compound & space group & case & method & remark & result \\
\hline
rocksalt scandium monophosphide & Fm$\bar{3}$m & - & r²SCAN & - & plasma energy 2.7 eV; root mean square Fermi speed 0.72 ×10⁶ m/s; coupling weighted logarithmic mean phonon energy 32 meV; coupling weighted root mean square phonon energy 35 meV; lambda times mean square phonon energy 130 meV²; phonon energy below which half of lambda lies 37 meV \\
rhombohedral AlSiPo & R$\bar{3}$m & - & r2SCAN+rVV10 & - & mean Bader charge (Al) 1.80 e; mean Bader charge (Si) -0.56 e; mean Bader charge (Po) -1.24 e \\
tetragonal MnRu$_2$Ir$_5$ & I4/mmm & - & r2SCAN + SOC & - & orbital moments (spins along c, Mn) 0.070 μB; orbital moments (spins along a, Mn) 0.081 μB; orbital moments (spins along a, Ru) -0.013 μB \\
CsVCl3 & P63/mmc & at 300 K & r2SCAN+U+rVV10 & - & frequency below which heat is carried (50%) 81 cm-1; frequency below which heat is carried (90%) 238 cm-1 \\
monoclinic NaAgO$_2$ & C2/c & - & SevenNet-l3i5+D3(BJ) (machine-learned potential) & - & lowest optical phonon at the zone centre (negative if imaginary) 103.9 cm⁻¹ \\
monoclinic MgAu$_2$In & Pm & - & r²SCAN & - & resistivity times mean free path along worst axis 12.4 ×10⁻¹⁶ Ω m² \\
C16H19NO3 & P-1 & - & r2SCAN+rVV10 shifted to the HSE06 gap & - & onset of direct absorption at 1 per μm 4.86 eV; calculated onset above band gap 0.06 eV; onset of direct absorption at 10 per μm 4.88 eV; direct absorption at 589 nm 0.00 per μm; efficiency of an ideal solar cell 0.5 μm thick by direct absorption 0.0 % \\
amorphous As$_{0.29}$S$_{0.71}$ & - & - & r2SCAN+rVV10 & a learned potential made the glass; this method failed its lab check; its conductivities tend to be low & Allen-Feldman thermal conductivity at 300 K 0.174 W/(m K); thermal diffusivity at 300 K 0.125 mm²/s \\